At the DFT-HSE06 level, CaBiMgSbO6 (No. 4) shows a volume of 12.3 Å³/atom.
At the DFT-HSE06 level, NaScSn2O6 (No. 146) shows a volume of 12.0 Å³/atom.
According to DFT-r2SCAN, Fe3SnAl2 (No. 123) (remark: doubtful: it relaxed to a cell whose proportions differ from the given one's by over 8%) has a volume of 14.0 Å³/atom.
According to vdW-DF3-opt1, K2Zn2PAs (No. 187) has a volume of 24.4 Å³/atom.
According to GFN1-xTB (tight binding), Ga3AlPAs3 (P3m1) (+2% biaxial strain in the (10-10) plane) has a volume of 23.6 Å³/atom.
According to DFT-PBEsol, Sc2Ni8ZnAu (No. 115) (2:2 superlattice) has a volume of 12.5 Å³/atom.
According to DFT-r2SCAN, Hf4CN (No. 164) has a volume of 16.0 Å³/atom.
At the r2SCAN+SOC level, Ti2NbSi2 (P4/mbm) (-1.5% uniaxial strain along [110]) shows a volume of 15.2 Å³/atom.